Computed values

Compound & Symmetry & Method & Electrical resistivity due to phonon scattering at 300 K in the direction of highest conductivity, calculated with r²SCAN [μΩ cm] \\
\hline
ScHf$_5$N$_6$ & C2/m & r²SCAN & 14.58 \\